Simulation summary

* Na3Nd2PaTe6 (C2/m), Nd 3d core level, reference: fcc neodymium, in space group 225: r²SCAN core-level shift 1.43 eV, core-level binding energy shift due to initial-state effects 1.39 eV, core-level shift due to final-state effects 0.03 eV